With r²SCAN + SOC, we obtain for valence-band holes in fergusonite HoNbO4 a Seebeck coefficient S at room temperature and doping concentration 1e+18 cm⁻³ of 626 μV K⁻¹, a Seebeck coefficient S at room temperature and doping concentration 1e+19 cm⁻³ of 428 μV K⁻¹, a Seebeck coefficient S at room temperature and doping concentration 1e+20 cm⁻³ of 238 μV K⁻¹ and a Seebeck coefficient S at room temperature and doping concentration 1e+21 cm⁻³ of 102 μV K⁻¹.
Calculations on valence-band holes in ordered Hf0.5Zr0.5Se0.5S2.5 (Pm, #6) with HSE06 + SOC yield a Seebeck coefficient S at room temperature and doping concentration 1e+18 cm⁻³ of 576 μV K⁻¹, a Seebeck coefficient S at room temperature and doping concentration 1e+19 cm⁻³ of 379 μV K⁻¹, a Seebeck coefficient S at room temperature and doping concentration 1e+20 cm⁻³ of 194 μV K⁻¹ and a Seebeck coefficient S at room temperature and doping concentration 1e+21 cm⁻³ of 47 μV K⁻¹.
Calculations on valence-band holes in C2H6Ag2N12 (C2/c, #15) with r²SCAN + SOC (remark: The undoped crystal's own electrons and holes change the coefficient by 10 μV/K or more up to 10¹⁸ per cm³ at 600 K and up to 10¹⁹ at 900 K, and the second set's often at heavier doping and lower temperature too. Those values hang on the gap, and on giving electrons and holes the same relaxation time. r2SCAN usually makes a gap too narrow. HSE06 gives these bands a gap of 1.70 eV) yield a Seebeck coefficient S at room temperature and doping concentration 1e+18 cm⁻³ of 562 μV K⁻¹, a Seebeck coefficient S at room temperature and doping concentration 1e+19 cm⁻³ of 365 μV K⁻¹ and a Seebeck coefficient S at room temperature and doping concentration 1e+20 cm⁻³ of 174 μV K⁻¹.
Calculations on valence-band holes in C4CaO4 (I41/amd, #141) with HSE06 + SOC (remark: The holes are so heavy that they may hop rather than move in bands, which the calculation assumes) yield a Seebeck coefficient S at room temperature and doping concentration 1e+18 cm⁻³ of 783 μV K⁻¹, a Seebeck coefficient S at room temperature and doping concentration 1e+19 cm⁻³ of 585 μV K⁻¹, a Seebeck coefficient S at room temperature and doping concentration 1e+20 cm⁻³ of 386 μV K⁻¹ and a Seebeck coefficient S at room temperature and doping concentration 1e+21 cm⁻³ of 189 μV K⁻¹.
With HSE06 + SOC, we obtain for valence-band holes in CuO8W2Y (P-1, #2) a Seebeck coefficient S at room temperature and doping concentration 1e+18 cm⁻³ of 645 μV K⁻¹, a Seebeck coefficient S at room temperature and doping concentration 1e+19 cm⁻³ of 447 μV K⁻¹, a Seebeck coefficient S at room temperature and doping concentration 1e+20 cm⁻³ of 256 μV K⁻¹ and a Seebeck coefficient S at room temperature and doping concentration 1e+21 cm⁻³ of 101 μV K⁻¹.
With r²SCAN + SOC, we obtain for electrons in Ag2HgSnTeS3 (Cm) (remark: The undoped crystal's own electrons and holes change the coefficient by 10 μV/K or more up to 10¹⁸ per cm³ at 300 K, up to 10¹⁹ at 600 K and up to 10¹⁹ at 900 K, and the second set's often at heavier doping and lower temperature too. Those values hang on the gap, and on giving electrons and holes the same relaxation time. r2SCAN usually makes a gap too narrow. HSE06 gives these bands a gap of 0.66 eV) a Seebeck coefficient S at room temperature and doping concentration 1e+18 cm⁻³ of -159 μV K⁻¹, a Seebeck coefficient S at room temperature and doping concentration 1e+19 cm⁻³ of -65 μV K⁻¹ and a Seebeck coefficient S at room temperature and doping concentration 1e+20 cm⁻³ of -25 μV K⁻¹.
With HSE06 + SOC, we obtain for valence-band holes in InLiO7P2 (P21, #4) (remark: The holes are so heavy that they may hop rather than move in bands, which the calculation assumes) a Seebeck coefficient S at room temperature and doping concentration 1e+18 cm⁻³ of 768 μV K⁻¹, a Seebeck coefficient S at room temperature and doping concentration 1e+19 cm⁻³ of 570 μV K⁻¹, a Seebeck coefficient S at room temperature and doping concentration 1e+20 cm⁻³ of 372 μV K⁻¹ and a Seebeck coefficient S at room temperature and doping concentration 1e+21 cm⁻³ of 173 μV K⁻¹.
Calculations on electron carriers in NaCl-type BrCs with HSE06 + SOC yield a Seebeck coefficient S at room temperature and doping concentration 1e+18 cm⁻³ of -368 μV K⁻¹, a Seebeck coefficient S at room temperature and doping concentration 1e+19 cm⁻³ of -181 μV K⁻¹ and a Seebeck coefficient S at room temperature and doping concentration 1e+20 cm⁻³ of -53 μV K⁻¹.
With HSE06 + SOC, we obtain for valence-band holes in ordered Hf0.5Ti0.5O2 (I41md, #109) a Seebeck coefficient S at room temperature and doping concentration 1e+18 cm⁻³ of 581 μV K⁻¹, a Seebeck coefficient S at room temperature and doping concentration 1e+19 cm⁻³ of 383 μV K⁻¹, a Seebeck coefficient S at room temperature and doping concentration 1e+20 cm⁻³ of 194 μV K⁻¹ and a Seebeck coefficient S at room temperature and doping concentration 1e+21 cm⁻³ of 58 μV K⁻¹.
With r²SCAN + SOC, we obtain for valence-band holes in AlO4V (P63mc, #186) a Seebeck coefficient S at room temperature and doping concentration 1e+18 cm⁻³ of 771 μV K⁻¹, a Seebeck coefficient S at room temperature and doping concentration 1e+19 cm⁻³ of 573 μV K⁻¹, a Seebeck coefficient S at room temperature and doping concentration 1e+20 cm⁻³ of 374 μV K⁻¹ and a Seebeck coefficient S at room temperature and doping concentration 1e+21 cm⁻³ of 177 μV K⁻¹.
With HSE06 + SOC, we obtain for electron carriers in LaP2 (Cc, #9) a Seebeck coefficient S at room temperature and doping concentration 1e+18 cm⁻³ of -422 μV K⁻¹, a Seebeck coefficient S at room temperature and doping concentration 1e+19 cm⁻³ of -229 μV K⁻¹, a Seebeck coefficient S at room temperature and doping concentration 1e+20 cm⁻³ of -77 μV K⁻¹ and a Seebeck coefficient S at room temperature and doping concentration 1e+21 cm⁻³ of -31 μV K⁻¹.
With HSE06 + SOC, we obtain for holes in Ce(SO4)2·4H2O (Fddd) (remark: The holes are so heavy that they may hop rather than move in bands, which the calculation assumes) a Seebeck coefficient S at room temperature and doping concentration 1e+18 cm⁻³ of 768 μV K⁻¹, a Seebeck coefficient S at room temperature and doping concentration 1e+19 cm⁻³ of 570 μV K⁻¹, a Seebeck coefficient S at room temperature and doping concentration 1e+20 cm⁻³ of 371 μV K⁻¹ and a Seebeck coefficient S at room temperature and doping concentration 1e+21 cm⁻³ of 172 μV K⁻¹.
Calculations on holes in MgScO(BO3) (Pnma) with HSE06 + SOC yield a Seebeck coefficient S at room temperature and doping concentration 1e+18 cm⁻³ of 693 μV K⁻¹, a Seebeck coefficient S at room temperature and doping concentration 1e+19 cm⁻³ of 495 μV K⁻¹, a Seebeck coefficient S at room temperature and doping concentration 1e+20 cm⁻³ of 298 μV K⁻¹ and a Seebeck coefficient S at room temperature and doping concentration 1e+21 cm⁻³ of 109 μV K⁻¹.
With r²SCAN + SOC, we obtain for electrons in AsTe (P-3m1) (remark: The undoped crystal's own electrons and holes change the coefficient by 10 μV/K or more up to 10²⁰ per cm³ at 300 K, up to 10²⁰ at 600 K and up to 10²⁰ at 900 K, and the second set's often at heavier doping and lower temperature too. Those values hang on the overlap, and on giving electrons and holes the same relaxation time. r2SCAN can close a real gap) a Seebeck coefficient S at room temperature and doping concentration 1e+18 cm⁻³ of -41 μV K⁻¹, a Seebeck coefficient S at room temperature and doping concentration 1e+19 cm⁻³ of -72 μV K⁻¹, a Seebeck coefficient S at room temperature and doping concentration 1e+20 cm⁻³ of -113 μV K⁻¹ and a Seebeck coefficient S at room temperature and doping concentration 1e+21 cm⁻³ of -45 μV K⁻¹.
With HSE06 + SOC, we obtain for electron carriers in cubic pyrochlore Bi2O7Ti2 a Seebeck coefficient S at room temperature and doping concentration 1e+18 cm⁻³ of -621 μV K⁻¹, a Seebeck coefficient S at room temperature and doping concentration 1e+19 cm⁻³ of -424 μV K⁻¹, a Seebeck coefficient S at room temperature and doping concentration 1e+20 cm⁻³ of -236 μV K⁻¹ and a Seebeck coefficient S at room temperature and doping concentration 1e+21 cm⁻³ of -97 μV K⁻¹.
With r²SCAN + SOC, we obtain for valence-band holes in LaO6SbSr2 (P21/c, #14) a Seebeck coefficient S at room temperature and doping concentration 1e+18 cm⁻³ of 722 μV K⁻¹, a Seebeck coefficient S at room temperature and doping concentration 1e+19 cm⁻³ of 524 μV K⁻¹, a Seebeck coefficient S at room temperature and doping concentration 1e+20 cm⁻³ of 328 μV K⁻¹ and a Seebeck coefficient S at room temperature and doping concentration 1e+21 cm⁻³ of 143 μV K⁻¹.
Calculations on electron carriers in Al2CaTe4 (P4/nbm, #125) with HSE06 + SOC yield a Seebeck coefficient S at room temperature and doping concentration 1e+18 cm⁻³ of -326 μV K⁻¹, a Seebeck coefficient S at room temperature and doping concentration 1e+19 cm⁻³ of -150 μV K⁻¹ and a Seebeck coefficient S at room temperature and doping concentration 1e+20 cm⁻³ of -67 μV K⁻¹.
Calculations on electron carriers in ordered Cs0.5Li0.5F (C2/c, #15) with r²SCAN + SOC yield a Seebeck coefficient S at room temperature and doping concentration 1e+18 cm⁻³ of -406 μV K⁻¹, a Seebeck coefficient S at room temperature and doping concentration 1e+19 cm⁻³ of -215 μV K⁻¹ and a Seebeck coefficient S at room temperature and doping concentration 1e+20 cm⁻³ of -69 μV K⁻¹.
Calculations on electron carriers in AgCd2InS4 (I-42m, #121) with r²SCAN + SOC yield a Seebeck coefficient S at room temperature and doping concentration 1e+18 cm⁻³ of -253 μV K⁻¹, a Seebeck coefficient S at room temperature and doping concentration 1e+19 cm⁻³ of -95 μV K⁻¹ and a Seebeck coefficient S at room temperature and doping concentration 1e+20 cm⁻³ of -27 μV K⁻¹.
With HSE06 + SOC, we obtain for valence-band holes in 2H delafossite CuInO2 a Seebeck coefficient S at room temperature and doping concentration 1e+18 cm⁻³ of 763 μV K⁻¹, a Seebeck coefficient S at room temperature and doping concentration 1e+19 cm⁻³ of 565 μV K⁻¹, a Seebeck coefficient S at room temperature and doping concentration 1e+20 cm⁻³ of 366 μV K⁻¹ and a Seebeck coefficient S at room temperature and doping concentration 1e+21 cm⁻³ of 169 μV K⁻¹.
With r²SCAN + SOC, we obtain for electrons in Cu2MgS2 (P-3m1) a Seebeck coefficient S at room temperature and doping concentration 1e+18 cm⁻³ of -286 μV K⁻¹, a Seebeck coefficient S at room temperature and doping concentration 1e+19 cm⁻³ of -116 μV K⁻¹ and a Seebeck coefficient S at room temperature and doping concentration 1e+20 cm⁻³ of -31 μV K⁻¹.
Calculations on valence-band holes in Ba3N8O6P6 (P-3, #147) with HSE06 + SOC yield a Seebeck coefficient S at room temperature and doping concentration 1e+18 cm⁻³ of 599 μV K⁻¹, a Seebeck coefficient S at room temperature and doping concentration 1e+19 cm⁻³ of 401 μV K⁻¹, a Seebeck coefficient S at room temperature and doping concentration 1e+20 cm⁻³ of 203 μV K⁻¹ and a Seebeck coefficient S at room temperature and doping concentration 1e+21 cm⁻³ of 40 μV K⁻¹.
With HSE06 + SOC, we obtain for valence-band holes in Ca6FNSi2 (Fm-3m, #225) a Seebeck coefficient S at room temperature and doping concentration 1e+18 cm⁻³ of 427 μV K⁻¹, a Seebeck coefficient S at room temperature and doping concentration 1e+19 cm⁻³ of 237 μV K⁻¹, a Seebeck coefficient S at room temperature and doping concentration 1e+20 cm⁻³ of 87 μV K⁻¹ and a Seebeck coefficient S at room temperature and doping concentration 1e+21 cm⁻³ of 24 μV K⁻¹.
With r²SCAN + SOC, we obtain for holes in Mg2NF (I41/amd) a Seebeck coefficient S at room temperature and doping concentration 1e+18 cm⁻³ of 709 μV K⁻¹, a Seebeck coefficient S at room temperature and doping concentration 1e+19 cm⁻³ of 510 μV K⁻¹, a Seebeck coefficient S at room temperature and doping concentration 1e+20 cm⁻³ of 313 μV K⁻¹ and a Seebeck coefficient S at room temperature and doping concentration 1e+21 cm⁻³ of 123 μV K⁻¹.